Calculated properties

CaCuPtO₄ (C2/c, monoclinic)
functional: DFT-r2SCAN
second-order elastic constant C46: -13.7 GPa

tetragonal SnO, diffusion of interstitial Cl, -1 charge state
functional: RPA+ on HSE06's orbitals
remark: this method missed its lab check
migration energy within the (0 0 1) plane: 0.09 eV

CaTiN2 (Pmmn), neutral Ca vacancy, Ca-rich
functional: DFT-r2SCAN
defect formation energy (no ionic relaxation): 7.09 eV
change in total magnetic moment: 0.0 μB

Ba₃Te₂O₉ (P6₃/mmc, hexagonal), N incorporated on the O sublattice, site 6h at 0.86 0.71 0.25, in the growth that favours it most
functional: r²SCAN with HSE06 band edges
formation energy in the +1 charge state with the Fermi level at the valence band maximum: 3.49 eV
formation energy in the 0 charge state with the Fermi level at the valence band maximum: 4.27 eV
formation energy in the -1 charge state with the Fermi level at the valence band maximum: 6.57 eV

(NH4)4HgBr6 (P4/mnc)
functional: r²SCAN+rVV10
energy spacing of the two uppermost valence bands: 0.00 eV

BiGaTeO₆ (P312, trigonal), Te on the Ga site
functional: r²SCAN with HSE06 band edges
remark: further charges may be stable
ε(1+/3+) − Ev: 1.69 eV
Ec − ε(1+/3+): 1.89 eV

ZrCu₂Sn (Fm3̄m, cubic)
functional: HSE12
wavenumber of the lowest-lying optical phonon at the Brillouin zone centre (negative if imaginary): 131.7 1/cm

NaDySe₂ (R3̄m, rhombohedral), As incorporated on the Se sublattice
functional: r²SCAN+rVV10 with HSE06 band edges
remark: further charges may be stable; 4f levels left out
ε(1-/0) − Ev: 1.03 eV
Ec − ε(1-/0): 1.59 eV

ordered Mg₀.₅Cd₀.₅Se (Pna2₁, orthorhombic)
functional: DFT-HSE06
theoretical lowest direct bandgap: 2.64 eV

WC-type CrC (P6̄m2, hexagonal)
functional: DFT-r2SCAN
spectral position of the reflectivity minimum: 470 nm
dip reflectance: 56 %

Cu₄ScInAl₂S₄Se₄ (C2, monoclinic), +1% biaxial strain in the (100) plane
functional: DFT-PBEsol
effective mass of electrons: 0.15 m0

titanium dioxide (001) (brookite type)/indium (101) interface
functional: r²SCAN+rVV10
interface spacing: 2.15 Å

C12H16CaK2N12O16 (C2/m), O on N's site, site 4g at 0 0.15 0, in equilibrium with the phases into which the crystal would decompose
functional: r²SCAN+rVV10 with HSE06 band edges
formation energy in the 0 charge state with the Fermi level at the valence band maximum: 2.98 eV
formation energy in the -1 charge state with the Fermi level at the valence band maximum: 6.86 eV
formation energy in the -2 charge state with the Fermi level at the valence band maximum: 12.83 eV

CaGdCuSeS₂ (Cmcm, orthorhombic)
functional: DFT-r2SCAN
electron occupation of the 5d subshell per gadolinium atom: 1.9
electron occupation of the 4f subshell per gadolinium atom: 7.1
DOS-weighted average of E − E_VBM over occupied Gd 4f states: -4.81 eV
electron occupation of the 3d subshell per copper atom: 9.7
DOS-weighted average of E − E_VBM over occupied Cu 3d states: -1.97 eV
electron occupation of the 4p subshell per selenium atom: 5.0

VCrIrSi (F4̄3m, cubic)
functional: DFT-r2SCAN
spectral position of the reflectivity minimum: 400 nm
dip reflectance: 51 %

ordered CdTe₀.₂₅S₀.₇₅ (R3m, rhombohedral)
functional: DFT-r2SCAN
total magnetic moment per atom: 0.00 μB per atom